DFT results

niobium dioxyfluoride (NbO₂F) (Cc) by r2SCAN => conventional cell volume (Z = 4) 237.0 Å³
Cd₂Mn₃Fe₂S₈ (Cm) by r²SCAN+rVV10 => conventional cell volume 657.3 Å³, number of atoms in the cell 30
VW₃Cr₄ (P4/mmm) by SevenNet-l3i5 (machine-learned potential) => conventional cell volume 105.7 Å³, number of formula units Z 1, volume per atom 13.21 Å³
NbTi₃N₄ (P4/mmm) by r2SCAN => conventional cell volume (8 atoms) 78.65 Å³